DFT results

r2SCAN+rVV10 predicts that 3R-WSe2 (R3m) (at 300 K) has a κL of 38 W/m-K, a lattice thermal conductivity without isotope scattering of 41 W/m-K, a lattice thermal conductivity κL for 100 nm grains of 15 W/m-K, a phonon thermal diffusivity of 21 mm²/s, an isochoric volumetric heat capacity of 1.85 MJ/(m³ K) and a heat-capacity-weighted anharmonic linewidth-to-frequency ratio in percent of 0.21. As measured, WSe2 (phase not stated) has a thermal conductivity of 0.05 W/(m K) (along c, record low value, not typical of bulk crystal).
r2SCAN+rVV10 predicts that monoclinic CoPt2Se6 (C2/m) (remark: elastically unstable) has an elastic modulus c11 of 61.6 GPa, an elastic modulus c12 of 23.2 GPa, an elastic modulus c13 of 24.8 GPa, an elastic modulus c22 of 133 GPa, an elastic modulus c23 of 58.2 GPa and an elastic modulus c33 of 128 GPa.
r2SCAN meta-GGA gives TaNb3V4O20 (Pm) an electron effective mass m* of 0.80 m_e.
DFT (PBEsol) gives the (11-20) surface of ScCuOS (R-3m) (9.0 Å film) a theoretical bandgap energy of 1.0 eV.
r2SCAN+rVV10 gives RbSbSeS (P-1) a minimum Sb–S interatomic distance of 2.43 Å, a minimum Sb–Se interatomic distance of 2.58 Å and a minimum Rb–S interatomic distance of 3.31 Å.
r2SCAN+U gives monoclinic NiTcO2 (C2/m) an electric field gradient Vzz at Ni of 4.37 ×10²¹ V/m², a Ni quadrupolar asymmetry parameter ηQ of 0.97, an absolute value of the nuclear quadrupole coupling constant of nickel of 17.1 MHz, a position of the highest-frequency peak in the nickel NQR spectrum of 9.82 MHz, an electric field gradient Vzz at Tc of 23.2 ×10²¹ V/m² and a Tc quadrupolar asymmetry parameter ηQ of 0.17.
r2SCAN+rVV10 predicts that hexagonal LaAuSb (P6_3/mmc) has an electric field gradient Vzz at Sb of -12.8 ×10²¹ V/m², a Sb quadrupolar asymmetry parameter ηQ of 0.00, an absolute value of the nuclear quadrupole coupling constant of antimony of 169 MHz and a position of the highest-frequency peak in the antimony NQR spectrum of 50.6 MHz.
r2SCAN meta-GGA gives monoclinic La6MgZn3 (P2_1/m) a La 5d partial density of states at the Fermi level per eV per La atom of 1.16, a La 4f partial density of states at the Fermi level per eV per La atom of 0.12 and a Zn 3d partial density of states at the Fermi level per eV per Zn atom of 0.016.
SevenNet-0 (machine-learned potential) predicts that hexagonal TaGe2 (P6_222) has a lowest optical-branch frequency at the BZ center (negative for an imaginary mode) of 66.01 cm^-1.
r2SCAN meta-GGA predicts that rhombohedral Ba2SrTeO6 (R-3) (at 300 K) has a κL along a of 0.86 W/m-K, a LTC along the b-axis of 0.86 W/m-K and a κL along c of 0.89 W/m-K.
WC gives orthorhombic Ga5Sn (Cmmm) a D(E) averaged from about 0.2 eV below to about 0.2 eV above EF of 0.429 states/eV per atom.
r2SCAN with HSE06 band edges gives a native oxygen interstitial in triclinic SrY2Si3O10 (P-1) (remark: further charges may be stable) a zero-phonon line energy E_ZPL for capture of an electron by the defect with charge -1 of 3.98 eV, a Franck–Condon shift for electron capture at charge -1 of 2.31 eV, an Eem (radiative e⁻ capture, initial charge -1) of 1.67 eV and a 300 K emission peak width (FWHM) for capture of a CBM electron by the -1 charge state of 1.00 eV.
r2SCAN+U gives orthorhombic MnSeO4 (Cmcm) (remark: without LO-TO splitting) a maximum zone-center phonon frequency (no LO-TO splitting) of 932 cm^-1.
r2SCAN meta-GGA gives ScZn5 (P6/mmm) a mean Bader effective charge QB of Sc of 1.54 e and a mean Bader effective charge QB of Zn of -0.31 e.
r2SCAN+rVV10 predicts that Ba4Ag4Si2Te9 (Pbam) has a splitting of the top two valence bands of 0.31 eV.
r2SCAN+rVV10 predicts that amorphous Al44Ta39Hf17 oxide (remark: a learned potential made the glass) has an optical relative permittivity ε_opt of 3.78 and an ε_static of 14.4.
r2SCAN+SOC gives free holes in monoclinic Ga2Te2Se (Cc) an absolute Seebeck coefficient S(T = 600 K) at doping level N = 1e+18 cm⁻³ of 553 uV/K, an absolute Seebeck coefficient S(T = 600 K) at doping level N = 1e+19 cm⁻³ of 358 uV/K, an absolute Seebeck coefficient S(T = 600 K) at doping level N = 1e+20 cm⁻³ of 190 uV/K and an absolute Seebeck coefficient S(T = 600 K) at doping level N = 1e+21 cm⁻³ of 74 uV/K.
r2SCAN meta-GGA gives tetragonal ScZr2Fe3 (P4/mmm) a ρ of 6.68 g/cm³.
r2SCAN meta-GGA predicts that Sc2Pd4Sn3 (P-3m1) has an absorptive part of the interband relative permittivity at 0.5 eV of 55, an absorptive part of the interband relative permittivity at 0.75 eV of 58, an absorptive part of the interband relative permittivity at 1 eV of 49, an absorptive part of the interband relative permittivity at 1.25 eV of 40, an absorptive part of the interband relative permittivity at 1.5 eV of 22 and an absorptive part of the interband relative permittivity at 2 eV of 14.
DFT (PBEsol) gives a (11-20) film of CuFeSb (about 8 Å thick) a theoretical bandgap energy of 0.0 eV.
r2SCAN meta-GGA gives amorphous W0.5B0.37Si0.08Ta0.05 (remark: a learned potential made the glass) a resistivity ρ at 300 K (Kubo-Greenwood) of 177 μΩ cm.
r2SCAN meta-GGA predicts that tetragonal CuPt (P4/mmm) has a lowest optical-branch frequency at the BZ center (negative for an imaginary mode) of 161.5 cm^-1.
r2SCAN+U gives tetragonal LiNiAlO4 (P4_122) a formation energy from the elements of -2.1 eV/atom.
r2SCAN meta-GGA predicts that ScHf4P5 (R-3m) has a formation energy from the elements of -1.4 eV/atom.